DFT-r2SCAN gives La2Ni3CuSb4 [P-4m2] a reflectance (450 nm) of 46 %, a reflectance (550 nm) of 49 %, a reflectance (633 nm) of 51 % and a reflectance (650 nm) of 51 %. DFT-r2SCAN predicts that LaMg5Ge2 [Immm] has a reflectance (450 nm) of 57 %, a reflectance (550 nm) of 53 %, a reflectance (633 nm) of 56 % and a reflectance (650 nm) of 57 %. DFT-r2SCAN gives CoNiCu [P3m1] a reflectance (450 nm) of 61 %, a reflectance (550 nm) of 67 %, a reflectance (633 nm) of 70 % and a reflectance (650 nm) of 70 %. DFT-r2SCAN gives Ca3Mg2In [P4/mmm] a reflectance (450 nm) of 55 %, a reflectance (550 nm) of 62 %, a reflectance (633 nm) of 60 % and a reflectance (650 nm) of 60 %. DFT-r2SCAN gives Hf6ZnAl [P4/mmm] a reflectance (450 nm) of 57 %, a reflectance (550 nm) of 61 %, a reflectance (633 nm) of 59 % and a reflectance (650 nm) of 58 %. DFT-r2SCAN gives Pt2AgIn2 [P4/mbm] a reflectance (450 nm) of 57 %, a reflectance (550 nm) of 62 %, a reflectance (633 nm) of 66 % and a reflectance (650 nm) of 66 %. DFT-r2SCAN gives Mn3GeN [I4/mcm] a reflectance (450 nm) of 47 %, a reflectance (550 nm) of 50 %, a reflectance (633 nm) of 52 % and a reflectance (650 nm) of 53 %. DFT-r2SCAN predicts that LaMg2Ga4 [Immm] has a reflectance (450 nm) of 58 %, a reflectance (550 nm) of 52 %, a reflectance (633 nm) of 53 % and a reflectance (650 nm) of 53 %. r2SCAN+rVV10 predicts that La4IrTeSe2 [P2/m] has a reflectance (450 nm) of 34 %, a reflectance (550 nm) of 28 %, a reflectance (633 nm) of 22 % and a reflectance (650 nm) of 23 %. DFT-r2SCAN gives BaPd5Sb2 [Immm] a reflectance (450 nm) of 45 %, a reflectance (550 nm) of 48 %, a reflectance (633 nm) of 51 % and a reflectance (650 nm) of 51 %. DFT-r2SCAN gives MoMnIr2 [P4/mmm] a reflectance (450 nm) of 65 %, a reflectance (550 nm) of 64 %, a reflectance (633 nm) of 64 % and a reflectance (650 nm) of 64 %. DFT-r2SCAN predicts that MnNi5 [Cmmm] has a reflectance (450 nm) of 60 %, a reflectance (550 nm) of 62 %, a reflectance (633 nm) of 64 % and a reflectance (650 nm) of 64 %. DFT-r2SCAN predicts that Sc4C2BiP [P-6m2] has a reflectance (450 nm) of 46 %, a reflectance (550 nm) of 46 %, a reflectance (633 nm) of 42 % and a reflectance (650 nm) of 41 %. DFT-r2SCAN gives ZrRhAu2 [I-4m2] a reflectance (450 nm) of 53 %, a reflectance (550 nm) of 57 %, a reflectance (633 nm) of 52 % and a reflectance (650 nm) of 52 %. DFT-r2SCAN predicts that CaCo4Sn2Ge4 [I-42m] has a reflectance (450 nm) of 51 %, a reflectance (550 nm) of 55 %, a reflectance (633 nm) of 53 % and a reflectance (650 nm) of 53 %. DFT-r2SCAN predicts that SrMg5Ni2 [Immm] has a reflectance (450 nm) of 71 %, a reflectance (550 nm) of 67 %, a reflectance (633 nm) of 62 % and a reflectance (650 nm) of 61 %. DFT-r2SCAN predicts that Mg5ZrAg6 [Immm] has a reflectance (450 nm) of 70 %, a reflectance (550 nm) of 68 %, a reflectance (633 nm) of 70 % and a reflectance (650 nm) of 70 %. DFT-r2SCAN gives Ba2In4GaAl3 [P-4m2] a reflectance (450 nm) of 65 %, a reflectance (550 nm) of 61 %, a reflectance (633 nm) of 58 % and a reflectance (650 nm) of 57 %. DFT-r2SCAN predicts that CuAu4Si [P4/mmm] has a reflectance (450 nm) of 61 %, a reflectance (550 nm) of 72 %, a reflectance (633 nm) of 81 % and a reflectance (650 nm) of 82 %. r2SCAN+rVV10 predicts that Ba6PSe2Br3 [C2/m] has a reflectance (450 nm) of 12 %, a reflectance (550 nm) of 11 %, a reflectance (633 nm) of 5 % and a reflectance (650 nm) of 4 %. DFT-r2SCAN gives Ba2AgZn [Amm2] a reflectance (450 nm) of 43 %, a reflectance (550 nm) of 58 %, a reflectance (633 nm) of 65 % and a reflectance (650 nm) of 67 %. DFT-r2SCAN gives MnFeZnN [R3m] a reflectance (450 nm) of 47 %, a reflectance (550 nm) of 50 %, a reflectance (633 nm) of 53 % and a reflectance (650 nm) of 54 %. DFT-r2SCAN predicts that La2Cu4AgSn3 [P-4m2] has a reflectance (450 nm) of 47 %, a reflectance (550 nm) of 50 %, a reflectance (633 nm) of 51 % and a reflectance (650 nm) of 51 %. DFT-r2SCAN predicts that RbNa6Hg4 [P-6m2] has a reflectance (450 nm) of 69 %, a reflectance (550 nm) of 75 %, a reflectance (633 nm) of 75 % and a reflectance (650 nm) of 75 %.